Mn₂CrO₆ (#162)
functional: DFT-r2SCAN
ΔH_f: -2.01 eV per atom